First-principles data

| formula | symmetry | case | functional | result |
|---|---|---|---|---|
| MoCu4 | R-3m, rhombohedral | cell parameters taken from MoPd4 | AM05 | average DOS within approximately ±0.2 eV of the Fermi level 0.592 states/eV per atom |
| Zr2NiPdSn2 | Pm, monoclinic | - | DFT (r2SCAN) | average electron effective mass 0.66 m_0 |